DFT results

Within r2SCAN+rVV10, ULi2Cl6 (space group P-31c) is found to have a unit cell volume of 431.3 Å³ and a number of atoms in the cell of 18.
aluminate sodalite Al6Sr4O12S was studied in DFT (r2SCAN), where its conventional cell volume (46 atoms) equals 797.6 Å³.
Within DFT (PBEsol), CuCaTeF (space group P4/nmm) is found to have a volume of the unit cell (8 atoms) of 145.9 Å³.
Within PET-OMat-S (machine-learned potential), AuPt3Zr2Hf2 (space group I4mm) is found to have a cell volume (16 atoms) of 308.2 Å³.
Within hybrid DFT (HSE06), Au2LiCl3 (space group C2221) is found to have a volume of the unit cell (24 atoms) of 656.4 Å³.
SnCo6Sc12 (space group Im-3) was studied in DFT (r2SCAN), where its unit cell volume equals 724.7 Å³ and its number of formula units Z equals 2.
Within DFT (PBEsol), Zn2SSe (space group P-4m2) is found to have a unit-cell volume (8 atoms) of 166.2 Å³.
Within MACE-MPA-0 (machine-learned potential), ordered Hf0.25Ti0.75N (space group Cmmm) is found to have a unit cell volume (16 atoms) of 162.5 Å³.
NiCuBa2Ge6 (space group Amm2) was studied in DFT (r2SCAN), where its cell volume equals 415.2 Å³ and its number of formula units Z equals 2.
In3Y4Mg (space group I4/mmm) was studied in PET-MAD-S 1.6 (machine-learned potential), where its volume of the unit cell (Z = 2) equals 426.0 Å³.
Ba3Ta2Se9 (space group P21/c) was studied in PBE+D3, where its unit-cell volume equals 1557 Å³ and its number of atoms in the cell equals 56.
Within hybrid DFT (HSE06), ZnMoB4 (space group Immm) is found to have a conventional cell volume (12 atoms) of 105.3 Å³ and a volume per atom of 8.774 Å³.
Within rev-vdW-DF2, BiMn2Cl (space group P4mm) is found to have a conventional cell volume of 92.43 Å³ and a number of atoms in the cell of 4.
hafnium (space group Fm-3m) was studied in DFT (r2SCAN), where its unit cell volume (4 atoms) equals 89.67 Å³.
ordered Zr0.5Ti0.5O2 (space group Pmn21) was studied in rigid-ion Morse (force field), where its volume of the conventional unit cell (12 atoms) equals 231.5 Å³.
Nb2LiS4 (space group C2/m) was studied in r2SCAN+rVV10, where its unit cell volume (14 atoms) equals 251.3 Å³.